Simulation summary

When SrS (Pm-3m, cubic) is calculated with DFT-r2SCAN, the total magnetic moment is 0.00 μB/formula unit.